Computed values

Ag3Hf2F14 (space group P-1, #2) was studied in r²SCAN, where its isochoric heat capacity (50 K) equals 116 J/(mol K), its isochoric heat capacity (100 K) equals 232 J/(mol K), its isochoric heat capacity (200 K) equals 355 J/(mol K), its isochoric heat capacity (298 K) equals 408 J/(mol K), its isochoric heat capacity (600 K) equals 454 J/(mol K) and its isochoric heat capacity (1000 K) equals 467 J/(mol K). lead chloride iodide (PbICl) (space group Pnma, #62) was studied in r2SCAN+rVV10, where its isochoric heat capacity (50 K) equals 45.0 J/(mol K), its isochoric heat capacity (100 K) equals 63.0 J/(mol K), its isochoric heat capacity (200 K) equals 71.4 J/(mol K), its isochoric heat capacity (298 K) equals 73.2 J/(mol K), its isochoric heat capacity (600 K) equals 74.4 J/(mol K) and its isochoric heat capacity (1000 K) equals 74.7 J/(mol K). CsNdHgSe3 (space group Cmcm, #63) was studied in r2SCAN+rVV10, where its isochoric heat capacity (50 K) equals 81.0 J/(mol K), its isochoric heat capacity (100 K) equals 122.4 J/(mol K), its isochoric heat capacity (200 K) equals 141.6 J/(mol K), its isochoric heat capacity (298 K) equals 145.8 J/(mol K), its isochoric heat capacity (600 K) equals 148.8 J/(mol K) and its isochoric heat capacity (1000 K) equals 149.4 J/(mol K). kagome iron monostannide (FeSn) (space group P6/mmm, #191) was studied in r²SCAN, where its isochoric heat capacity (50 K) equals 15.0 J/(mol K), its isochoric heat capacity (100 K) equals 32.6 J/(mol K), its isochoric heat capacity (200 K) equals 44.2 J/(mol K), its isochoric heat capacity (298 K) equals 47.2 J/(mol K), its isochoric heat capacity (600 K) equals 49.2 J/(mol K) and its isochoric heat capacity (1000 K) equals 49.6 J/(mol K). Within r²SCAN, Rb2LiPO4 (space group Cmc21, #36) is found to have an isochoric heat capacity (50 K) of 46.4 J/(mol K), an isochoric heat capacity (100 K) of 81.6 J/(mol K), an isochoric heat capacity (200 K) of 120.8 J/(mol K), an isochoric heat capacity (298 K) of 145.6 J/(mol K), an isochoric heat capacity (600 K) of 179.2 J/(mol K) and an isochoric heat capacity (1000 K) of 191.2 J/(mol K). Y3SbO3 (space group C2/m) was studied in r²SCAN, where its isochoric heat capacity (50 K) equals 37.1 J/(mol K), its isochoric heat capacity (100 K) equals 81.9 J/(mol K), its isochoric heat capacity (200 K) equals 130.9 J/(mol K), its isochoric heat capacity (298 K) equals 150.5 J/(mol K), its isochoric heat capacity (600 K) equals 168.0 J/(mol K) and its isochoric heat capacity (1000 K) equals 172.2 J/(mol K). CdBeTe2 (space group Pna21, #33) was studied in r2SCAN+rVV10, where its isochoric heat capacity (50 K) equals 38.8 J/(mol K), its isochoric heat capacity (100 K) equals 63.2 J/(mol K), its isochoric heat capacity (200 K) equals 82.8 J/(mol K), its isochoric heat capacity (298 K) equals 90.8 J/(mol K), its isochoric heat capacity (600 K) equals 97.2 J/(mol K) and its isochoric heat capacity (1000 K) equals 98.8 J/(mol K). potassium plumbate (K2PbO3) (space group Cmc21, #36) was studied in r²SCAN, where its isochoric heat capacity (50 K) equals 39.6 J/(mol K), its isochoric heat capacity (100 K) equals 79.2 J/(mol K), its isochoric heat capacity (200 K) equals 115.8 J/(mol K), its isochoric heat capacity (298 K) equals 130.8 J/(mol K), its isochoric heat capacity (600 K) equals 144.0 J/(mol K) and its isochoric heat capacity (1000 K) equals 147.6 J/(mol K).